DFT results

* Li5Ni2O2F5 (I4/mmm): r2SCAN+U cell volume V (Z = 2) 238.6 Å³
* InB3AsBi3 (Amm2): r2SCAN meta-GGA cell volume V (Z = 2) 366.0 Å³
* tetragonal V$_{2}$GdO$_{4}$ (#141): r2SCAN meta-GGA cell volume V (28 atoms) 320.0 Å³
* tetragonal Ag$_{2}$PdY$_{3}$ (#123): HSE06 hybrid DFT cell volume V (6 atoms) 140.1 Å³, volume per atom 23.34 Å³
* triclinic KAsO$_{3}$ (#2): r2SCAN meta-GGA cell volume V 527.7 Å³, number of formula units Z 6
* tetragonal Pb$_{3}$Se$_{2}$Te (#139): PET-OMat-S (machine-learned potential) cell volume V (12 atoms) 383.4 Å³
* monoclinic AlGa$_{2}$In$_{2}$As$_{3}$Sb$_{2}$ (#8): r2SCAN meta-GGA cell volume V 1098 Å³, number of formula units Z 4
* cubic Er$_{4}$Sb$_{3}$ (#220): r2SCAN+rVV10 cell volume V 736.7 Å³, number of formula units Z 4
* trigonal Zn$_{2}$SrSb$_{2}$ (#164): PBE+D3(BJ) cell volume V (Z = 1) 134.0 Å³, volume per atom 26.80 Å³
* monoclinic Nb$_{2}$ScZnN$_{5}$ (#8): r2SCAN meta-GGA cell volume V 222.5 Å³, number of formula units Z 2, volume per atom 12.36 Å³
* Zr3SnC (Pm-3m): r2SCAN meta-GGA cell volume V 95.00 Å³, number of formula units Z 1, volume per atom 19.00 Å³
* 2H-WSe$_{2}$: rev-vdW-DF2 cell volume V (6 atoms) 123.8 Å³
* tetragonal MnRbTe$_{2}$ (#119): DFT (PBEsol) cell volume V (Z = 2) 266.0 Å³
* orthorhombic SrSeS (#63): rev-vdW-DF2 cell volume V (Z = 4) 321.7 Å³, volume per atom 26.81 Å³
* Hf3Ti3Fe4Ni2 (I4/mmm): HSE06 hybrid DFT cell volume V (24 atoms) 342.5 Å³, volume per atom 14.27 Å³
* cubic ZnNaCs$_{2}$F$_{6}$ (#225): DFT (PBEsol) cell volume V (Z = 4) 654.2 Å³